{"compound": "Hf6SnBi2", "space_group": "P-62m", "system": "P-62m order with 42% unlike pairs", "method": "PET-MAD-S 1.6 (machine-learned potential)", "remark": "doubtful: a label or description may not fit the structure that was computed", "total energy minus that of the P6̄2m configuration in which 50% of pairs are unlike [meV per atom]": 25.88}